1. YGa/InAs (110): r²SCAN interface energy -0.72 J/m²
2. Ni2Si/6H-SiC (000-1): r²SCAN interface energy 1.85 J/m²
3. WSi2/BeTe (110): r²SCAN interface energy 2.19 J/m²
4. TaPd3/AlN (0001): r²SCAN interface energy 2.01 J/m²
5. ErSi/Si (001), with segregated H: r²SCAN interface energy 0.90 J/m²
6. RhTe/Ge (110): r²SCAN interface energy 0.13 J/m²
7. ZrAl3/InGaP2 (110): r²SCAN interface energy 0.87 J/m²
8. Hf2Pd/c-BN (001): r²SCAN interface energy 2.33 J/m²